crystal	space group	functional	bare Drude plasma energy [eV]	minimum unscreened ħω_p over polarizations [eV]	lowest plasmon excitation energy [eV]	−Re(ε)/Im(ε) at a wavelength of 633 nm	solar absorptance at zero transmittance [%]	T_lum (film thickness 10 nm) [%]
V5Mo4Rh	P4/mmm	r²SCAN	4.44	3.44	11.16	0.23	33	16